BeThB2O6 (#29)
functional: DFT-HSE06
theoretical smallest direct band-gap energy E_g,dir: 6.53 eV

Ga3AlN2SbP (Pm), 2 + 2 superlattice
functional: DFT (LDA)
mean atomic volume: 16.8 Å³ per atom

AlBP2 (#115)
functional: DFT-PBEsol
theoretical smallest direct gap: 0.588 eV

Mn2OSe (P-4m2)
functional: a study of an altermagnet's splitting in HSE06 (with r²SCAN's k-mesh correction)
HSE06 mean altermagnetic band splitting: 0.628 eV

AgZnScS3 (R3m)
functional: DFT-PBEsol
formation enthalpy: -1.09 eV/atom

NaBiF4 (#123)
functional: DFT-HSE06
theoretical smallest direct band-gap energy E_g,dir: 6.51 eV
crystal density: 5.91 g/cm³
formation energy with respect to competing phases: -21 meV atom⁻¹

Ca4AsCl5 (#166)
functional: DFT-r2SCAN
crystal density: 2.50 g/cm³
formation energy with respect to competing phases: 5 meV atom⁻¹
E_coh per atom: 4.21 eV/atom

AgCuSn (F-43m)
functional: DFT-r2SCAN
density of states within about 0.2 eV of the Fermi energy: 0.346 states/eV per atom
Fermi velocity averaged over the Fermi surface: 12.05 10⁵ m/s
VRH shear modulus G: 23.41 GPa
Young's modulus (Voigt–Reuss–Hill average): 64.49 GPa
elastic tensor component C11: 116.7 GPa
elastic tensor component C12: 73.21 GPa

KNaBe2F6 (P1)
functional: r²SCAN+rVV10
magnetization M: 0.00 μ_B/atom

AgTiS2 (#164)
functional: DFT-PBEsol
crystal density: 5.466 g/cm³
mean nearest-neighbour distance: 2.512 angstrom
length of lattice vector a: 3.450 angstrom
c-axis length: 6.479 angstrom
⟨d_NN⟩ (Ag site, 6-fold coordination): 2.691 angstrom

AuZn2 (#227)
functional: DFT-r2SCAN
mean atomic volume: 14.9 Å³ per atom

La3O2NBr2 (#156)
functional: r²SCAN+rVV10
formation enthalpy: -2.77 eV/atom